Simulation summary

- Mg₂RhPt₃Si₄ (P4̄m2, No. 115): DFT-r2SCAN unit-cell volume 160.1 Å³, number of atoms in the cell 10
- PtIn2 (Fm-3m): DFT-PBEsol unit cell volume (12 atoms) 258.6 Å³, volume per atom 21.55 Å³
- TaNbMo₆ (Amm2, No. 38): PET-OMAD-S (machine-learned potential) unit cell volume (16 atoms) 253.0 Å³
- LiCd₂GaS₄ (I4̄2m, No. 121): DFT-r2SCAN unit cell volume (Z = 2) 363.9 Å³
- As₂S₂O₉ (P2₁/c, No. 14): DFT-r2SCAN unit-cell volume 767.5 Å³, number of formula units Z 4
- Hg₂SSe (P4̄m2, No. 115): MACE-MPA-0 (machine-learned potential) volume of the conventional unit cell (4 atoms) 116.3 Å³, volume per atom 29.08 Å³
- HfTaMoNb₂C₅ (Imm2, No. 44): PW91 volume of the unit cell (20 atoms) 227.6 Å³
- GaB₂N₂P (P3m1, No. 156): DFT-r2SCAN unit cell volume (12 atoms) 117.1 Å³, volume per atom 9.761 Å³
- AgUF6 (P42/m): DFT-r2SCAN volume of the unit cell 232.8 Å³, number of formula units Z 2
- pyrochlore Lu₂Ti₂O₇ (Fd3̄m, No. 227): r2SCAN+U volume of the conventional unit cell (Z = 8) 1002 Å³
- YIn₅O₉ (Cm, No. 8): DFT-PBEsol unit cell volume (Z = 2) 374.6 Å³
- HgO (Pm3̄m, No. 221): DFT-PBEsol volume of the unit cell 26.15 Å³, number of formula units Z 1
- HgZnTeS (R3m, No. 160): HSE06+D3 volume of the conventional unit cell (hexagonal axes, 12 atoms) 313.0 Å³
- Tl₂MnCl₄ (I4/mmm, No. 139): r2SCAN+rVV10 unit cell volume 383.5 Å³, number of formula units Z 2, volume per atom 27.39 Å³
- CdNpCl₆ (C2/m, No. 12): r2SCAN+rVV10 volume of the conventional unit cell (Z = 2) 439.2 Å³
- TiWCSi (R3m, No. 160): DFT-r2SCAN unit-cell volume (hexagonal axes) 156.8 Å³, number of atoms in the cell 12, volume per atom 13.06 Å³
- Zr₃Ge₂ (P4/mbm, No. 127): DFT-r2SCAN volume of the conventional unit cell (10 atoms) 194.9 Å³, volume per atom 19.49 Å³
- Cs₂BaZn₄Ga₄Sb₈O₃₂ (P4̄, No. 81): DFT-r2SCAN cell volume V 656.9 Å³, number of atoms in the cell 51
- La₄CuP₄O (C2/m, No. 12): r2SCAN+rVV10 conventional cell volume (Z = 4) 930.4 Å³, volume per atom 23.26 Å³
- K₃CuC₄N₄ (R3c, No. 161): DFT-r2SCAN unit cell volume (hexagonal axes) 1373 Å³, number of atoms in the cell 72
- La₂B₅ (P2₁/c, No. 14): DFT-r2SCAN unit cell volume (28 atoms) 401.8 Å³
- Na2MgCl4 (Pbam): DFT-r2SCAN unit cell volume (14 atoms) 310.5 Å³
- Be₂TcN₃ (Cm, No. 8): DFT-r2SCAN volume of the conventional unit cell 213.1 Å³, number of atoms in the cell 24, volume per atom 8.880 Å³
- InBiS2 (R-3m): r2SCANh unit cell volume (hexagonal axes) 315.2 Å³, number of formula units Z 3